DFT results

| Crystal | Symmetry | Case | Functional | Remark | Result |
|---|---|---|---|---|---|
| TiSrO3 | I4/mcm | diffusion of interstitial F, tetragonal, charge state -1 | r²SCAN | - | migration barrier (within the (1 1 0) plane) 0.92 eV; upper bound on the migration barrier (in all three dimensions) 1.03 eV |
| GaInAs2 | - | diffusion of interstitial Pd, ordered zinc-blende, charge state 0 | RPA+ on HSE06's orbitals | The program warned of gap_may_close | migration barrier (within the (0 0 1) plane) 0.20 eV |
| C | - | diffusion of interstitial H, diamond-cubic, charge state +1 | r²SCAN | - | migration barrier (in all three dimensions) 0.21 eV |
| SiC | - | vacancy-assisted diffusion of substitutional Bi on Si sites, 4H, charge state -2, unpaired electrons: 1 | RPA+ on HSE06's orbitals | The program warned of gap_may_close and lost_moment; this method missed its lab check | migration barrier (within the (0 0 1) plane) 3.43 eV |
| PaCoAgO4 | Imma | migration of the Ag vacancy, ion charge: 1, path: the easiest | r2SCAN+U on a learned potential's paths | - | migration barrier 0.39 eV |
| TiZrBa2O6 | Fm-3m | diffusion of interstitial Ba, ion charge: 2, path: the easiest | HSE06 on a learned potential's paths | - | migration barrier 0.32 eV |
| ZrO2 | P2_1/c | diffusion of interstitial Ti, monoclinic, charge state +2 | r²SCAN | If the spin changes on the way, to 2 unpaired electrons, the barrier in HSE06 could be as low as 2.35 eV | migration barrier (along [1 0 1]) 2.60 eV; upper bound on the migration barrier (in all three dimensions) 2.84 eV |
| Ga2O3 | - | vacancy-assisted diffusion of substitutional N on O sites, β-phase, charge state +1 | HSE | this method missed its lab check | migration barrier (along [0 1 0]) 2.40 eV |
| InP | - | vacancy-assisted diffusion of substitutional Al on In sites, charge state -3 | HSE | - | migration barrier (in all three dimensions) 2.24 eV; top of the highest hop in which the guest moves 2.24 eV |
| La2O3 | P-3m1 | Fe migration by the vacancy mechanism, hexagonal, on La's site, paired with a vacancy of La, charge -3, unpaired electrons: 5 | HSE | - | migration barrier (within the (0 0 1) plane) 1.49 eV; top of the highest hop in which the guest moves 1.22 eV |
| AlN | - | K migration by the interstitial mechanism, wurtzite, charge +1 | r²SCAN | r2SCAN's barrier changed by +0.34 eV from the smaller supercell to the larger, so it may not be converged in the cell's size; this method missed its lab check | migration barrier (within the (0 0 1) plane) 0.97 eV |
| AlAs | - | P migration by the interstitial mechanism, zinc-blende, charge +1 | r²SCAN | - | migration barrier (in all three dimensions) 0.68 eV |
| In2Ca6O | Fm-3m | diffusion of interstitial Ca, path: the easiest | r2SCAN on a learned potential's paths | - | migration barrier 0.08 eV |
| Al2O3 | - | diffusion of interstitial He, θ-phase, charge state 0 | HSE | this method missed its lab check | migration barrier (along [0 1 0]) 0.81 eV |
| rock-salt TiC | Fm-3m | C migration by the interstitial mechanism, path: the easiest | r2SCAN on a learned potential's paths | - | migration barrier 0.34 eV |
| Si | - | diffusion of interstitial Mg, charge state +2 | RPA+ on HSE06's orbitals | - | migration barrier (in all three dimensions) 1.06 eV |